First-principles data

| formula | space group | functional | remark | result |
|---|---|---|---|---|
| LaMnGe2 (lanthanum manganese germanide) | P2_1/m | r2SCAN | - | unit cell volume (8 atoms) 171.4 Å³ |
| CsRbK4Te2H2 | I4/mmm | r2SCAN | - | unit cell volume 669.9 Å³; number of formula units Z 2 |
| CsThBrCl4 | P2_1/c | r2SCAN+rVV10 | - | unit cell volume (Z = 4) 961.5 Å³ |
| SrCa3Ge4O12 | Pm | rigid-ion Morse (force field) | doubtful | unit cell volume 213.8 Å³; number of formula units Z 1 |
| Na2IrBr6 (sodium iridium bromide) | Fm-3m | PBEsol | - | unit cell volume (36 atoms) 996.8 Å³ |
| MgPNS2 | R-3 | r2SCAN+rVV10 | - | unit cell volume (hexagonal axes) 1662 Å³; number of atoms in the cell 90 |
| WSSe | P-6m2 | optB88-vdW | - | unit cell volume 119.5 Å³; number of formula units Z 2 |
| kesterite Cu2ZnGeS4 | I-4 | rev-vdW-DF2 | - | unit cell volume (Z = 2) 300.8 Å³; volume per atom 18.80 Å³ |
| ordered Hf0.8Zr0.2N | R-3m | PBEsol | - | unit cell volume (hexagonal axes, 30 atoms) 343.6 Å³; volume per atom 11.46 Å³ |
| PtNiGeSi | P4mm | PBEsol | - | unit cell volume 54.38 Å³; number of atoms in the cell 4 |
| Sc2YAl3N6 | P3m1 | PET-MAD-S 1.6 (machine-learned potential) | - | unit cell volume 123.5 Å³; number of formula units Z 1 |
| HfZrGa intermetallic | P4/nmm | MACE-MPA-0 (machine-learned potential) | - | unit cell volume (Z = 2) 123.0 Å³ |